Calculated properties

- CaY5Al3 (P63/mcm): r²SCAN heat of formation -0.31 eV per atom
- Hf3ZrTi2N6 (P-6m2): GGA-PBEsol heat of formation -1.81 eV per atom
- Y5CoBi2 (Pnma): r2SCAN+rVV10 heat of formation -0.64 eV per atom
- WMoS4 (Cmm2): r2SCAN+rVV10 heat of formation -0.95 eV per atom
- Mg3Cd2HgTe6 (P3m1, trigonal): GGA-PBEsol heat of formation -0.55 eV per atom
- NbCo2P (Pnma, orthorhombic): r²SCAN heat of formation -0.56 eV per atom
- Zr2TiNbSi4 (Pm, monoclinic): r²SCAN heat of formation -0.82 eV per atom
- Ni7Pt (P4/mmm, tetragonal): SevenNet-0 (machine-learned potential) heat of formation -0.01 eV per atom
- LaYW2N6 (Amm2, orthorhombic): PET-OMAD-S+D3(BJ) (machine-learned potential) heat of formation -0.98 eV per atom
- Ca2MnIr4Si3 (P-4m2, tetragonal): r²SCAN heat of formation -0.90 eV per atom
- Sb2AsS2 (C2/m, monoclinic): r2SCAN+rVV10 heat of formation -0.22 eV per atom
- LaAcS4 (Cm, monoclinic): r2SCAN+rVV10 heat of formation -2.12 eV per atom
- NbNi4Ag (F-43m, cubic): LDA heat of formation -0.20 eV per atom
- Rb3B6O10Cl (R3m, rhombohedral): r²SCAN heat of formation -2.54 eV per atom
- Fe3Pt2Ni3 (P-4m2, tetragonal): r²SCAN heat of formation -0.22 eV per atom
- Na2In3Br4Cl (C2/m, monoclinic): BLYP heat of formation -1.43 eV per atom
- Y4Ag3Ga (R-3m): r²SCAN heat of formation -0.42 eV per atom
- HfZrPtN (P-6m2, hexagonal): r2SCAN-L heat of formation -1.29 eV per atom
- K2EuGeSe5 (P21/c, monoclinic): vdW-DF3-opt2 heat of formation -1.06 eV per atom
- Ba2Au2Zn3 (C2/m, monoclinic): r²SCAN heat of formation -0.45 eV per atom
- Sc3Sb2O2 (C2/m, monoclinic): r²SCAN heat of formation -2.27 eV per atom
- Li2MnV(P2O7)2 (P1, triclinic): r2SCAN+U heat of formation -2.52 eV per atom
- Zr2NiAl (P21/m, monoclinic): r²SCAN heat of formation -0.45 eV per atom
- Sr3Zn4Al2 (C2/m, monoclinic): r²SCAN heat of formation -0.26 eV per atom